DFT results

[Boltzmann equation in the hybrid HSE06] IrMnO4 (I41md, no. 109), temperature: 300 (remark: without scattering by spins): average κL at 300 K (HSE06, BTE) = 54.38 W m⁻¹ K⁻¹, κL along the lowest-κ direction at 300 K (HSE06, BTE) = 50.39 W m⁻¹ K⁻¹, max-to-min anisotropy ratio of the phonon thermal conductivity at 300 K from HSE06 BTE calculations = 1.24
[Boltzmann equation in the hybrid HSE06] BiLaNi (F-43m, no. 216), temperature: 300: average κL at 300 K (HSE06, BTE) = 4.56 W m⁻¹ K⁻¹, κL along the lowest-κ direction at 300 K (HSE06, BTE) = 4.56 W m⁻¹ K⁻¹, max-to-min anisotropy ratio of the phonon thermal conductivity at 300 K from HSE06 BTE calculations = 1.00, mean relative phonon linewidth at 300 K (HSE06) = 1.3 %, off-diagonal fraction κOD/κL at 300 K from phonon Boltzmann transport at the HSE06 level = 1.94 %
[Boltzmann equation in the hybrid HSE06] O13Pb4Sb2Sn2 (C2221, no. 20), temperature: 300: average κL at 300 K (HSE06, BTE) = 1.05 W m⁻¹ K⁻¹, κL along the lowest-κ direction at 300 K (HSE06, BTE) = 1.01 W m⁻¹ K⁻¹, max-to-min anisotropy ratio of the phonon thermal conductivity at 300 K from HSE06 BTE calculations = 1.06, phonon ⟨Γ/ω⟩ at 300 K (HSE06, BTE) = 6.50 %, off-diagonal fraction κOD/κL at 300 K from phonon Boltzmann transport at the HSE06 level = 62.00 %
[Boltzmann equation in the hybrid HSE06] CuHg2BS4 (I-4), temperature: 300: average κL at 300 K (HSE06, BTE) = 1.04 W m⁻¹ K⁻¹, κL along the lowest-κ direction at 300 K (HSE06, BTE) = 0.89 W m⁻¹ K⁻¹, max-to-min anisotropy ratio of the phonon thermal conductivity at 300 K from HSE06 BTE calculations = 1.25, phonon ⟨Γ/ω⟩ at 300 K (HSE06, BTE) = 4.50 %, off-diagonal fraction κOD/κL at 300 K from phonon Boltzmann transport at the HSE06 level = 13.00 %
[Boltzmann equation in the hybrid HSE06] chalcopyrite silver gallium telluride, temperature: 300: average κL at 300 K (HSE06, BTE) = 2.09 W m⁻¹ K⁻¹, κL along the lowest-κ direction at 300 K (HSE06, BTE) = 2.09 W m⁻¹ K⁻¹, max-to-min anisotropy ratio of the phonon thermal conductivity at 300 K from HSE06 BTE calculations = 1.00, phonon ⟨Γ/ω⟩ at 300 K (HSE06, BTE) = 2.59 %; vs experimental value: thermal conductivity = 1 W/(m K) (chalcopyrite, 300 K)
[Boltzmann equation in the hybrid HSE06] BaO12P2W2 (P21/c, no. 14), temperature: 300: average κL at 300 K (HSE06, BTE) = 2.57 W m⁻¹ K⁻¹, κL along the lowest-κ direction at 300 K (HSE06, BTE) = 1.78 W m⁻¹ K⁻¹, max-to-min anisotropy ratio of the phonon thermal conductivity at 300 K from HSE06 BTE calculations = 2.31, phonon ⟨Γ/ω⟩ at 300 K (HSE06, BTE) = 1.70 %, off-diagonal fraction κOD/κL at 300 K from phonon Boltzmann transport at the HSE06 level = 9.92 %